crystal, space group, theory, remark, magnetic moment [μB per formula unit]
RuMgSbO6, P42nm, DFT (r2SCAN), -, 0.00
Zn3Hg4Se2S5, C2, DFT (r2SCAN), -, 0.00
Co2AlO4, Fd-3m, hybrid DFT (HSE06), another spin order may be lower, 7.0
β-silver iodide, -, r2SCAN+D4, -, 0.00
Co2TiSi, Fm-3m, LAK, -, 2.0
Cd3Ag, P-6m2, DFT (r2SCAN), -, 0.00
Fe3Na2O6, P-1, DFT (r2SCAN), -, 0.00
Al4Pt2Ti, R-3m, DFT (r2SCAN), -, 0.00